Crystal & Symmetry & Theory & Root mean square Fermi velocity [10⁵ m/s] & Plasma energy along the a direction [eV] & b-axis plasma frequency [eV] & Intraband plasma frequency for c-axis polarisation [eV] \\
\hline
MgN$_{4}$Ti$_{3}$ & No. 221 & r²SCAN & 6.90 & 5.61 & 5.61 & 5.61 \\